Calculations on t-HfO2 (100) grown on Zn2SnO4 (100) [spinel (110)] with r²SCAN+rVV10 with HSE06 band edges yield a valence band discontinuity ΔEv (positive if higher in HfO2) of -0.861 eV and a conduction band discontinuity ΔEc (positive if higher in HfO2) of 2.63 eV. Calculations on CaCO3 (10-14) grown on KO (111) with r²SCAN+rVV10 with HSE06 band edges yield a valence band discontinuity ΔEv (positive if higher in CaCO3) of -2.75 eV and a conduction band discontinuity ΔEc (positive if higher in CaCO3) of 0.149 eV. With r²SCAN+rVV10 with HSE06 band edges, we obtain for MgCl2 (0001) grown on Bi2S3 (100) a valence band discontinuity ΔEv (positive if higher in MgCl2) of -2.84 eV and a conduction band discontinuity ΔEc (positive if higher in MgCl2) of 2.54 eV. With r²SCAN+rVV10 with HSE06 band edges, we obtain for AgInS2 (101) grown on Zn3Mo2O9 (001) a valence band discontinuity ΔEv (positive if higher in AgInS2) of 1.95 eV and a conduction band discontinuity ΔEc (positive if higher in AgInS2) of -1.00 eV.